DFT results

Calculations on Ca3RhC4 (No. 12) with DFT-r2SCAN yield an electrons per atom (filled shells, Rh 4d) of 8.6, a band centre from the Fermi level (filled shells, Rh 4d) of -2.58 eV, an electrons per atom (filled shells, C 2p) of 3.4 and a band centre from the Fermi level (filled shells, C 2p) of -5.02 eV.